1. Mg3VRh4 (space group P4/mmm): DFT-r2SCAN DOS at the Fermi level 0.52 per eV per atom
2. GaSnSbO6 (space group P-31c), 121Sb Mössbauer spectrum: DFT-r2SCAN Sb isomer shift δ (vs. InSb) 8.29 mm/s, Sb quadrupole interaction eQV_zz -1.51 mm/s, electric field gradient V_zz at Sb 3.44 ×10²¹ V/m², quadrupole asymmetry parameter for antimony 0.00
3. Ag2CuSiTe4 (space group I-42m), ε = +3% along [001], all other strain components zero: DFT-PBEsol lowest ω_opt(Γ) (< 0 if imaginary) 49.09 cm⁻¹
4. Sr2PtGa3 (space group Pmm2): DFT-r2SCAN interband ε_2 at 0.5 eV 52, interband ε_2 at 0.75 eV 30, interband ε_2 at 1 eV 23, interband ε_2 at 1.25 eV 25, interband ε_2 at 1.5 eV 16, interband ε_2 at 2 eV 11
5. BaZn2O3 (space group Immm), K on Ba's site: r2SCAN with HSE06 band edges (remark: further charges may be stable) number of unpaired electrons in the 0 charge state 1, number of unpaired electrons in the -1 charge state 0.00
6. Sc4AgIn3 (space group P4/mmm): DFT-r2SCAN C11 100 GPa, C12 56.5 GPa, C13 65.8 GPa, C33 97.5 GPa, C44 60.1 GPa, C66 51.7 GPa
7. MnFe2Rh (space group I4/mmm): BEEF-vdW (remark: doubtful: it relaxed to a cell whose proportions differ from the given one's by over 8%) mean density of states in a window of roughly ±0.2 eV centred on E_F 1.062 states/eV per atom, mean magnitude of the group velocity on the Fermi surface 3.070 10⁵ m/s, spin polarisation of the electronic states near the Fermi level -14.78 %, maximum spin magnetic moment on a single atom 3.255 μB
8. SrBiSe2F (space group P4/nmm), F vacancy, in the growth regime where the defect forms most readily: r2SCAN+rVV10 with HSE06 band edges (remark: By its imaginary polar vibration the perfect crystal would distort at 0 K, and these numbers are for the undistorted form) energy of formation for net charge +1 with the electron chemical potential at the VBM -0.20 eV, energy of formation for net charge 0 with the electron chemical potential at the VBM 0.80 eV